C18H16N2O4 (P-1) by r²SCAN+SOC -> valence-band spin-splitting energy 0.00 meV, VB spin-splitting coefficient α 0.00 eV Å, energy separation of the spin-split conduction bands 0.00 meV, CB spin-splitting coefficient α 0.00 eV Å
Be2Cd2ZnHgS6 (Cm) by PBEsol (remark: doubtful) -> one-third of the trace of the high-frequency dielectric tensor 6.561, long-wavelength refractive index n∞ averaged over polarisation directions 2.561